Calculated properties

## C20H11F2NO2 (P-1, #2)
r2SCAN+rVV10 results
V_zz at the N nucleus: -9.26 ×10²¹ V/m²
N-site field-gradient asymmetry parameter: 0.23
modulus of the nitrogen nuclear quadrupole coupling e²Qq/h: 4.57 MHz
max. NQR freq. (N): 3.69 MHz

## CuIr4Y5 (P4/mmm, #123)
DFT-r2SCAN results
DOS at the Fermi level (SOC included): 0.39 per eV per atom
cohesive energy with SOC: 5.72 eV/atom